Calculated properties

Calculations on the (102) face of MnScAsO (space group P4/nmm) (MnO termination above As) with r²SCAN yield an out-of-plane displacement of outer manganese atoms (positive away from the slab centre) of 0.41 Å and an out-of-plane displacement of outer oxygen atoms (positive away from the slab centre) of -0.22 Å.